Cl₆Cs₂KSm (Fm3̄m)
functional: HSE
remark: 4f levels left out
calculated energy band gap: 6.5 eV

As₂PaRb (R3̄m)
functional: HSE
calculated energy band gap: 1.9 eV

(101) B₂BaRh₂ surface (I4/mmm), 3.7 Å film
functional: HISS+SOC
calculated energy band gap: 0.0 eV

BeIn₂S₄ (I4̄2m)
functional: HSE
calculated energy band gap: 2.8 eV